At the PBEsol level, Mo2NbP4Ta (P3m1, #156) shows a unit-cell volume (8 atoms) of 120.0 Å³ and a volume per atom of 14.99 Å³.